Calculated properties

When p-type carriers in Cu2SrSiSe4 in I222, No. 23 is calculated with HSE06 + spin-orbit coupling, the peak thermoelectric power factor per relaxation time at 300 K is 2.7 ×10¹⁰ W/(m K² s), the peak thermoelectric power factor per relaxation time at 600 K is 7.3 ×10¹⁰ W/(m K² s) and the peak thermoelectric power factor per relaxation time at 900 K is 13 ×10¹⁰ W/(m K² s).
When CaFe2O4-type Ho2BaO4 is calculated with r2SCAN, the vibrational free energy F_vib at T = 50 K is 49 meV/atom, the vibrational free energy F_vib at T = 100 K is 47 meV/atom, the vibrational free energy F_vib at T = 200 K is 34 meV/atom, the vibrational free energy F_vib at T = 298 K is 12 meV/atom, the vibrational free energy F_vib at T = 600 K is -94 meV/atom and the vibrational free energy F_vib at T = 1000 K is -293 meV/atom.
We ran HSE06+D3 on ZrSe2Br2 in C2/m, No. 12 ((001)-plane biaxial strain: -1.2%) and found that its lowest optical-branch frequency at the BZ center (negative for an imaginary mode) is 53.07 cm^-1.
We ran r²SCAN+rVV10 on CuGdBaSeS2 in Cmcm, No. 63 and found that its average spin moment per Gd atom including induced moments is 7 μ_B.
When Ti2BaO5 in C2, No. 5 is calculated with r2SCAN, the theoretical minimum vertical gap between the valence and conduction bands is 3.09 eV.
When SrMgBe2F8 in C2/m is calculated with r2SCAN, the Bader volume averaged over Sr sites is 17.4 Å3, the Bader volume averaged over Mg sites is 4.5 Å3, the Bader volume averaged over Be sites is 1.3 Å3 and the Bader volume averaged over F sites is 15.3 Å3.
We ran r²SCAN+rVV10 on Se in C2221, No. 20 and found that its 44 component of the elastic stiffness tensor in Voigt notation is 13.6 GPa, its 55 component of the elastic stiffness tensor in Voigt notation is 3.1 GPa and its 66 component of the elastic stiffness tensor in Voigt notation is 4.1 GPa.
We ran r²SCAN+U on VZrF6 in Fm-3m, No. 225 and found that its modulus of rigidity is 35.1 GPa, its Young's modulus E is 92.0 GPa, its Poisson's ratio is 0.31, its volumetric mass density is 3.13 g/cm3, its incompressibility K is 81.8 GPa and its universal anisotropy factor A_U is 7.2.